First-principles data

Crystal & Symmetry & System & Functional & Remark & Result \\
\hline
SrMg$_2$O$_3$ & Immm & 300 K & r²SCAN & - & cubic forces at classical thermal displacements percent of harmonic 14; four phonon percent of heat carrying phonons scattering 9; tunnelling percent of conductivity 3 \\
sapphire (aluminum(III) oxide) & - & vacancy–La defect pair (V$_{\mathrm{Al}}$–La$_{\mathrm{Al}}$) & r²SCAN & La_Al–v_Al can rearrange into a lower defect; v_Al can rearrange into a lower defect & binding energy (positive if they attract) (La_Al(0) + v_Al(-1) → La_Al–v_Al(-1)) 1.66 eV \\